Calculated properties

formula, symmetry, theory, result
PdS, P42/mmc, PET-MAD-S 1.6 (machine-learned potential), cell volume 75.13 Å³; number of formula units Z 2
monoclinic MgO3Si, C2/m, PBEsol, cell volume (20 atoms) 183.2 Å³
perovskite F3KZn, -, PET-MAD-S 1.6 (machine-learned potential), unit cell volume (5 atoms) 66.08 Å³; volume per atom 13.22 Å³
triclinic F12Mn5, P-1, r2SCAN, cell volume V 223.9 Å³; number of formula units Z 1; volume per atom 13.17 Å³
monoclinic CeNaP2Se6, P2_1/c, r²SCAN+D4, unit cell volume (40 atoms) 1017 Å³; volume per atom 25.42 Å³
rhombohedral C3Mn17Y2, R3, r2SCAN, unit cell volume (hexagonal axes) 914.8 Å³; number of atoms in the cell 66
Ni2Cu4Al9, P-3m1, PBEsol, cell volume V (15 atoms) 213.0 Å³
HfSSe, P3m1, PET-OMAD-S+D3(BJ) (machine-learned potential), unit cell volume (Z = 3) 192.0 Å³
trigonal NbPt3S6Se2, P3m1, GFN1-xTB (tight binding), conventional cell volume (Z = 1) 191.3 Å³
Ag4Au5Pd, P2/m, HSE06, volume of the conventional unit cell (10 atoms) 172.7 Å³
orthorhombic AlAuTiZn, Pmmm, HSE06, cell volume V 62.76 Å³; number of atoms in the cell 4
rhombohedral FeKO3, R3, HSE06, "unit-cell volume (hexagonal axes, 30 atoms) 395.4 Å³"
hexagonal Al3Co2La, P6/mmm, r2SCAN, unit-cell volume 101.5 Å³; number of atoms in the cell 6
monoclinic Ag2CdSe2SiTe2, Pm, HSE06, unit cell volume 458.7 Å³; number of atoms in the cell 16
trigonal Co5Fe, P-3m1, revTPSS, volume of the unit cell 64.56 Å³; number of atoms in the cell 6
orthorhombic BiNaS2, Pmmn, PET-MAD-S 1.6+D3(BJ) (machine-learned potential), volume of the conventional unit cell 186.1 Å³; number of atoms in the cell 8; volume per atom 23.26 Å³
cubic C5Si3, P-43m, LAK, unit-cell volume (Z = 1) 73.96 Å³
L21 InPd2Sc, -, optB88-vdW, volume of the unit cell (16 atoms) 285.6 Å³; volume per atom 17.85 Å³
HfO4Zr, P-4m2, PET-MAD-S 1.6 (machine-learned potential), volume of the conventional unit cell (6 atoms) 67.24 Å³
Ba2IrO3, Immm, r2SCAN, unit cell volume 209.4 Å³; number of formula units Z 2
Sb2O3, I-43m, PBE, unit cell volume (20 atoms) 635.8 Å³
layered Li2O7Ti3, -, r2SCAN, cell volume (24 atoms) 260.9 Å³
trigonal Pb2S6Ti, P-3m1, PBE+D3(BJ), unit cell volume 197.6 Å³; number of formula units Z 1
orthorhombic LaNbO4, Cmmm, PBE, unit cell volume 179.6 Å³; number of atoms in the cell 12
trigonal ITe3Zr2, P3m1, rev-vdW-DF2, unit cell volume 184.7 Å³; number of formula units Z 1; volume per atom 30.79 Å³
orthorhombic CoGdGe3, Cmmm, PET-OMat-S (machine-learned potential), unit cell volume 371.6 Å³; number of atoms in the cell 20
Li3CuMn2S4, I-42m, PBE, unit-cell volume 364.0 Å³; number of atoms in the cell 20; volume per atom 18.20 Å³
trigonal AlGaP2, P3m1, PBE, cell volume 83.55 Å³; number of formula units Z 1
Be3B2C, Pnma, r2SCAN, unit cell volume (Z = 4) 161.8 Å³
monoclinic Ba2HfTe4, C2/m, r²SCAN+rVV10, cell volume V 526.0 Å³; number of formula units Z 2
TaW2Mo5, I4/mmm, r²SCAN+SOC, volume of the conventional unit cell 255.0 Å³; number of atoms in the cell 16
tetragonal Cd2InKS4, I-42m, HSE06, unit cell volume (16 atoms) 444.1 Å³